| Compound | Space group | Case | Method | Result |
|---|---|---|---|---|
| IRb2Sn | #121 | - | HSE06 | calculated smallest direct band-gap energy Eg,dir 1.71 eV |
| Al2P4SiZn | #82 | - | r2SCAN | calculated density 2.86 g/cm^3; energy relative to the most stable decomposition products 16 meV per atom; atomization energy per atom 3.92 eV per atom |
| SmCoSi2 | Cmcm | (131) surface | RPBE | DFT (RPBE) adsorption energy for H* -0.31 eV; DFT (RPBE) adsorption energy for N* -0.67 eV; hydrogen adsorption energy minus nitrogen adsorption energy calculated with the RPBE functional 0.37 eV |
| CsF6MoPb | #216 | - | r²SCAN+U | magnetic moment 0.33 μB/atom |
| LuMnRh2 | #225 | - | a learned potential, quasi-harmonic to first order, on a structure that the potential relaxed and DFT didn't | average linear thermal expansion coefficient at 300 K (machine-learning potential) 10.0 ppm/K; MLIP-predicted mean CLTE, 300 K to 1000 K 10.4 ppm/K; mean Grüneisen constant at 300 K using a machine-learned force field 1.74; thermal pressure coefficient at 300 K from a machine-learning potential 4.27 MPa/K; a-axis CTE at 300 K (MLIP) 10.0 ppm/K; b-axis CTE at 300 K (ML potential) 10.0 ppm/K |
| wurtzite gallium nitride | - | at 3 GPa | PBEsol | ΔV/V0 -1.505 % |
| Na3As-type lithium phosphide | - | - | r2SCAN | lowest direct bandgap of the r²SCAN bands used as model input 2.53 eV |
| Be3CdS3Se | R3m | - | r2SCAN | K0 78 GPa |